Calculations on monoclinic LiCdInSe3 (Cm, #8) ((010)-plane biaxial strain: +3%) with PBEsol+D3(BJ) (remark: doubtful) yield a reciprocal of the direction-averaged inverse hole effective mass of 0.407 m_0.

With PBEsol, we obtain for rhombohedral Ba4MgTe5 (R-3m, #166) a reciprocal of the direction-averaged inverse hole effective mass of 0.402 m_0, a Hill-averaged shear modulus G_H of 15.96 GPa, a VRH Young's modulus of 41.48 GPa, a C11 of 50.53 GPa and a C12 of 25.03 GPa.

With PBEsol, we obtain for monoclinic YAgSe2 (C2/m, #12) ((100)-plane biaxial strain: -3%) a reciprocal of the direction-averaged inverse hole effective mass of 0.308 m_0, a strain energy E_s of 13.82 meV atom⁻¹ and a ⟨σ_∥⟩ (tension positive) of -2.950 GPa.

Calculations on tetragonal BeHgGe2P4 (I-4, #82) with LDA yield a reciprocal of the direction-averaged inverse hole effective mass of 0.186 m_0.

Calculations on Pb2SnSeTe2 (P3m1) with optB86b-vdW (remark: doubtful) yield a reciprocal of the direction-averaged inverse hole effective mass of 0.092 m_0.

Calculations on CdHgS2 (Pna21) (+0.75% biaxial strain in the (001) plane) with r2SCAN yield a reciprocal of the direction-averaged inverse hole effective mass of 0.249 m_0, a strain energy E_s of 0.819 meV atom⁻¹ and a ⟨σ_∥⟩ (tension positive) of 0.681 GPa.

Calculations on trigonal KRhS2 (P-3m1, #164) with PBEsol yield a reciprocal of the direction-averaged inverse hole effective mass of 1.255 m_0, a Hill-averaged shear modulus G_H of 37.66 GPa, a VRH Young's modulus of 96.31 GPa, a C11 of 140.8 GPa and a C12 of 53.55 GPa.

Calculations on tetragonal RbMgSb (P4/nmm, #129) with LDA yield a reciprocal of the direction-averaged inverse hole effective mass of 0.460 m_0, a Hill-averaged shear modulus G_H of 14.69 GPa, a VRH Young's modulus of 37.07 GPa, a C11 of 56.93 GPa and a C12 of 9.13 GPa.

With LAK, we obtain for Mg4GeS2O3 (Cm) (remark: doubtful) a reciprocal of the direction-averaged inverse hole effective mass of 1.005 m_0.

Calculations on rhombohedral CdZn4S2Se3 (R3m, #160) with optB86b-vdW yield a reciprocal of the direction-averaged inverse hole effective mass of 0.249 m_0.

Calculations on hexagonal Bi2Si3O9 (P63/m, #176) (at 8 gigapascals) with TPSS yield a reciprocal of the direction-averaged inverse hole effective mass of 1.314 m_0.

Calculations on Lu2TaNbSe8 (P2) with r2SCAN yield a reciprocal of the direction-averaged inverse hole effective mass of 0.327 m_0 and a largest normal-mode wavenumber at the simulation cell's Brillouin-zone center of 277.4 1/cm.

With r2SCAN+rVV10+SOC, we obtain for MgPbSSe (C2/m) a reciprocal of the direction-averaged inverse hole effective mass of 0.813 m_0.